Simulation summary

A (010)-oriented surface of Ba2SiO2S2 (P21/m, no. 11) (6.1 Å thick film) was studied in HSE, where its computed band gap E_g equals 4.23 eV.

Ti4Ru8SnGe3 (Pm-3m, no. 221) was studied in r²SCAN, where its lattice parameter a equals 6.102 angstrom, its ρ equals 9.770 g/cm3 and its average nearest-neighbor distance equals 2.622 angstrom.

Within AM05, Zr3Pt4 (R-3, no. 148) is found to have a DOS near E_F (about ±0.4 eV) of 0.665 states/eV per atom.

Y2PdAl3 (P63/mmc, no. 194) was studied in r²SCAN, where its EFG V_zz (Al) equals 1.39 ×10²¹ V/m², its electric field gradient asymmetry η at the aluminum nucleus equals 0.44, its size of the Al NMR quadrupolar coupling C_Q equals 4.93 MHz and its position of the highest-frequency peak in the aluminum NQR spectrum equals 1.43 MHz.

Nd3FeO6 (Cmc21, no. 36) was studied in r2SCAN+U, where its Δa/a_0 in percent at a ΔV/V_0 of 1% equals 0.37, its Δb/b (%) per 1% ΔV/V equals 0.38 and its linear strain along c (%) per 1% increase in volume equals 0.25.

Within r2SCAN+U+rVV10, Tl2BaMnCl6 (P21/c, no. 14) is found to have a computed band gap E_g of 4.13 eV.

A native As interstitial in α-BiAsO4 was studied in r2SCAN with HSE06 band edges, where its 0–0 transition energy for hole capture starting from charge state 0 equals 3.01 eV, its Franck–Condon shift for hole capture at charge 0 equals 1.34 eV, its mean phonon energy ħω for hole capture at q = 0 equals 41 meV, its ΔE_b (classical, nonradiative hole capture, q = 0) equals 0.52 eV, its emission peak energy for radiative hole capture in charge state 0 equals 1.67 eV and its emission FWHM at room temperature for hole capture in charge state 0 equals 0.68 eV.

Within OFR2, NaIn3P2Se2 (P-4m2, no. 115) is found to have a formation energy of -0.59 eV atom⁻¹.